Cs2InVI6 (C2/m); r2SCAN+U+rVV10; volume of the unit cell (Z = 2): 849.2 Å³
Mg2Ba2TeSe3 (Pm); DFT (PBEsol); volume of the unit cell: 225.9 Å³; number of formula units Z: 1
Ru2PtGa3 (P4/mmm); PET-OMAD-S (machine-learned potential); volume of the unit cell: 82.22 Å³; number of formula units Z: 1
cubic perovskite rubidium tin iodide; r2SCAN+rVV10; volume of the unit cell (Z = 1): 231.4 Å³
B2 RuAl (Pm-3m); PET-OMat-S (machine-learned potential); volume of the unit cell: 27.14 Å³; number of formula units Z: 1
SnCa3Se4 (P4/mmm); AM05; volume of the unit cell: 207.6 Å³; number of formula units Z: 1
wurtzite BP (P63mc); rSCAN; volume of the unit cell (4 atoms): 46.56 Å³
Al5InP4As2 (P3m1); rMS-RPBEl; volume of the unit cell: 270.6 Å³; number of atoms in the cell: 12